Computed values

Task: estimate the DFT (PBEsol) result for orthorhombic AgCuIn2Bi2 (space group F222).
Answer: volume of the conventional unit cell 548.4 Å³ and number of formula units Z 4

Q: What does DFT-LDA give for tetragonal scheelite bismuth vanadium tetraoxide?
A: The volume of the conventional unit cell is 294.8 Å³ and the number of atoms in the cell is 24.